MACE-MPA-0 (machine-learned potential) run on wurtzite-kesterite Ag₂ZnSiS₄ finished: cell volume V = 343.6 Å³, number of atoms in the cell = 16, volume per atom = 21.48 Å³